Computed values

## H1 Lu2 Nb1 O6 (Pc)
r²SCAN results
mass per unit volume: 8.04 g/cm³
ΔE vs. competing phases: 45 meV per atom
cohesive energy: 6.59 eV per atom

## Fe6 Ge6 Nb1 (P6/mmm)
r²SCAN results
mass per unit volume: 8.11 g/cm³
ΔE vs. competing phases: 9 meV per atom
cohesive energy: 4.55 eV per atom
N(E_F): 0.49 per eV per atom